Formula  Symmetry  Method  Result
cubic LiNbPtCd  F-43m  PBEsol  volume of the conventional unit cell 250.1 Å³; number of atoms in the cell 16; volume per atom 15.63 Å³
CH7N7O4  Pc  LDA  conventional cell volume 316.5 Å³; number of atoms in the cell 38; volume per atom 8.329 Å³
orthorhombic PbHfS3  Pnma  r²SCAN  unit-cell volume (Z = 4) 485.8 Å³; volume per atom 24.29 Å³
tetragonal WMo14Al  P4/mmm  r²SCAN  volume of the conventional unit cell (16 atoms) 249.3 Å³
Na2ZnSnO4  P-1  MACE-MPA-0+D3(BJ) (machine-learned potential)  conventional cell volume (Z = 3) 278.0 Å³; volume per atom 11.58 Å³
Cd5Zn2S6Se  R3m  PET-OMat-S+D3(BJ) (machine-learned potential)  unit cell volume (hexagonal axes, 42 atoms) 1007 Å³
orthorhombic Sc6Ru3Pd2  Immm  LDA  unit cell volume 375.5 Å³; number of formula units Z 2
hexagonal Ca6MnP5  P6_3/mcm  r²SCAN+rVV10  unit-cell volume (Z = 2) 647.5 Å³
rhombohedral strontium tin oxide  R-3  r²SCAN  cell volume (hexagonal axes, 30 atoms) 443.9 Å³
triclinic Ta10IrPd  P-1  MS0  unit cell volume (12 atoms) 202.9 Å³
monoclinic potassium tetrachromate  P2_1/c  r²SCAN  cell volume 1200 Å³; number of formula units Z 4; volume per atom 15.79 Å³
hexagonal TiMoCo6  P-6m2  r²SCAN  unit cell volume 89.15 Å³; number of formula units Z 1; volume per atom 11.14 Å³